{"formula": "(100)-oriented B1 ScSb surface", "xc": "the study of adsorption in HSE06 (starting from r2SCAN's structures)", "adsorption energy E_ads of O at the HSE06 level [eV]": -0.33}